Task: estimate the GGA-PBEsol result for Al2InGaO6 in R3.
Answer: volume of the conventional unit cell (hexagonal axes) 291.0 Å³ and number of formula units Z 3

Task: estimate the GFN1-xTB (tight binding) result for monoclinic InGa3N4 in No. 6.
Answer: volume of the conventional unit cell 111.2 Å³ and number of formula units Z 1